{"compound": "4H SiC(11-20)/orthorhombic ZnSiN2(010) interface", "method": "r2SCAN+rVV10 with HSE06 band edges", "valence offset (film less substrate) [eV]": 1.63, "conduction offset (film less substrate) [eV]": -0.108}
{"compound": "tetragonal YPO4(100)/cubic Si(111) interface", "method": "r2SCAN+rVV10 with HSE06 band edges", "valence offset (film less substrate) [eV]": -4.40, "conduction offset (film less substrate) [eV]": 2.35}
{"compound": "tetragonal ZnSnP2(110)/half-Heusler DyNiSb(110) interface", "method": "r2SCAN+rVV10 with HSE06 band edges", "remark": "4f levels left out", "valence offset (film less substrate) [eV]": -0.49, "conduction offset (film less substrate) [eV]": 0.79}
{"compound": "tetragonal CuGaTe2(110)/chalcopyrite CuInTe2(110) interface", "method": "r2SCAN+rVV10 with dielectric-dependent hybrid r2SCAN band edges", "valence offset (film less substrate) [eV]": 0.04}
{"compound": "Pmn21 Cu2MgSiSe4(010) on Fd-3m Si(111)", "method": "r2SCAN+rVV10 with HSE06 band edges", "valence offset (film less substrate) [eV]": -0.922, "conduction offset (film less substrate) [eV]": 0.0786}
{"compound": "orthorhombic ZnSiN2(010)/cubic RbCl(100) interface", "method": "r2SCAN+rVV10 with HSE06 band edges", "valence offset (film less substrate) [eV]": 1.17, "conduction offset (film less substrate) [eV]": -0.241}
{"compound": "α-GaGeTe(0001)/trigonal CaMg2N2(0001) interface", "method": "r2SCAN+rVV10 with HSE06 band edges", "valence offset (film less substrate) [eV]": -0.235, "conduction offset (film less substrate) [eV]": -2.74}
{"compound": "Cmce P(010) on F-43m GaAs(110)", "method": "r2SCAN+rVV10 with HSE06 band edges", "valence offset (film less substrate) [eV]": 0.568, "conduction offset (film less substrate) [eV]": -0.345}
{"compound": "ferroelectric orthorhombic ZrO2(100)/orthorhombic Si2N2O(110) interface", "method": "r2SCAN+rVV10 with HSE06 band edges", "valence offset (film less substrate) [eV]": -1.34, "conduction offset (film less substrate) [eV]": -2.49}
{"compound": "rhombohedral NaTlO2(10-14)/enargite-type Cu3PSe4(110) interface", "method": "r2SCAN+rVV10 with HSE06 band edges", "valence offset (film less substrate) [eV]": -1.53, "conduction offset (film less substrate) [eV]": -0.78}
{"compound": "trigonal CaZn2P2(10-11)/cubic KBr(110) interface", "method": "r2SCAN+rVV10 with HSE06 band edges", "valence offset (film less substrate) [eV]": 3.47, "conduction offset (film less substrate) [eV]": -0.552}
{"compound": "orthorhombic Si2CN4(100)/cubic RbI(100) interface", "method": "r2SCAN+rVV10 with HSE06 band edges", "valence offset (film less substrate) [eV]": -1.82, "conduction offset (film less substrate) [eV]": -0.654}
{"compound": "Pnma NdGaO3(100) on Pm-3m LaAlO3(110)", "method": "r2SCAN+rVV10 with HSE06 band edges", "remark": "4f levels left out", "valence offset (film less substrate) [eV]": -0.369, "conduction offset (film less substrate) [eV]": 0.437}
{"compound": "P63/mmc InSe(0001) on I4/mmm K2HgO2(110)", "method": "r2SCAN+rVV10 with HSE06 band edges", "valence offset (film less substrate) [eV]": -0.26, "conduction offset (film less substrate) [eV]": -2.42}
{"compound": "tetragonal MnO2(100)/cubic PbS(100) interface", "method": "r2SCAN+rVV10 with HSE06 band edges", "valence offset (film less substrate) [eV]": -1.79, "conduction offset (film less substrate) [eV]": -0.455}
{"compound": "tetragonal Cu2ZnGeS4(001)/C-type Lu2O3(100) interface", "method": "r2SCAN+rVV10 with HSE06 band edges", "valence offset (film less substrate) [eV]": 1.36, "conduction offset (film less substrate) [eV]": -2.69}
{"compound": "orthorhombic CaH2(011)/cubic La2O3(110) interface", "method": "r2SCAN+rVV10 with HSE06 band edges", "valence offset (film less substrate) [eV]": 0.99, "conduction offset (film less substrate) [eV]": 0.21}
{"compound": "rhombohedral Bi2Te2S(0001)/rhombohedral MgAl2Se4(0001) interface", "method": "r2SCAN+rVV10 with HSE06 band edges", "valence offset (film less substrate) [eV]": 0.00}
{"compound": "chalcopyrite MgGeAs2(001)/cubic InP(100) interface", "method": "r2SCAN+rVV10 with dielectric-dependent hybrid r2SCAN band edges", "remark": "not checked against measurements", "valence offset (film less substrate) [eV]": 0.20, "conduction offset (film less substrate) [eV]": 0.35}
{"compound": "tetragonal SrO2(001)/cubic FeS2(100) interface", "method": "r2SCAN+rVV10 with HSE06 band edges", "valence offset (film less substrate) [eV]": 0.478, "conduction offset (film less substrate) [eV]": 2.94}
{"compound": "hexagonal MoS2(0001)/cubic CaS(100) interface", "method": "r2SCAN+rVV10 with HSE06 band edges", "valence offset (film less substrate) [eV]": -0.151, "conduction offset (film less substrate) [eV]": -2.10}
{"compound": "cubic ScNiSb(100)/orthorhombic MoO3(100) interface", "method": "r2SCAN+rVV10 with HSE06 band edges", "valence offset (film less substrate) [eV]": 3.05}
{"compound": "tetragonal ZrO2(100)/monoclinic ZrS3(001) interface", "method": "r2SCAN+rVV10 with HSE06 band edges", "valence offset (film less substrate) [eV]": 0.279, "conduction offset (film less substrate) [eV]": 4.01}
{"compound": "cubic GaSb(110)/cubic CdSe(110) interface, lattice match 2", "method": "r2SCAN+rVV10", "remark": "this method missed its lab check", "valence offset (film less substrate) [eV]": 1.39, "conduction offset (film less substrate) [eV]": 0.76}